Computed values

Within DFT (r2SCAN), GaP3O9 (P21/c) is found to have an elastic tensor component C11 of 140 GPa, an elastic tensor component C12 of 28.9 GPa, an elastic tensor component C13 of 35.3 GPa, an elastic tensor component C22 of 96.7 GPa, an elastic tensor component C23 of 24.3 GPa and an elastic tensor component C33 of 114 GPa.
zinc tin antimonide (101) (I-42d) on top of molybdenum ditelluride (0001) (P6_3/mmc) was studied in r2SCAN+rVV10 with HSE06 band edges, where its valence-band edge of the film above that of the substrate equals 0.948 eV and its conduction-band edge of the film above that of the substrate equals 0.102 eV.
Within HSEsol, InAsS3 (Cmc21) is found to have a computed E_g of 1.45 eV.
BaPt2Zn4 (P4_2/mnm, tetragonal) was studied in DFT (r2SCAN), where its real dielectric function ε_1(633 nm) equals 1.5 and its ε_2 at 633 nm equals 24.
Within r2SCAN+rVV10, SrCuBi2 (I4/mmm, tetragonal) is found to have an interband contribution to ε_2 at 3 eV of 13 and an interband contribution to ε_2 at 5 eV of 6.6.
CsCaBiO3 (P2_1/m, monoclinic) was studied in r2SCAN+rVV10, where its absolute value of the nuclear quadrupole coupling constant of calcium equals 2.99 MHz, its highest nuclear quadrupole resonance frequency of calcium equals 0.607 MHz, its principal component of the electric field gradient at the bismuth site equals -60.5 ×10²¹ V/m², its asymmetry parameter of the electric field gradient at Bi equals 0.41, its absolute value of the nuclear quadrupole coupling constant of bismuth equals 617 MHz and its highest nuclear quadrupole resonance frequency of bismuth equals 101 MHz.
Within TASK, HfS2 (Pca2_1, orthorhombic) is found to have a hole conductivity effective mass (directional harmonic mean) of 0.412 m_0.
Within DFT (r2SCAN), LiScCoSb (F-43m) is found to have an average electron effective mass of 0.95 m_0.